Calculated properties

Crystal	Functional	Minimum interfacial distance [Å]	Interface dipole Δ [eV]
C2/m Nb2Se(100) on P3121 Se(10-10)	r2SCAN+rVV10	2.51	-0.94
Ta4N5 (001)/MgO (100) interface	r2SCAN+rVV10	2.12	1.48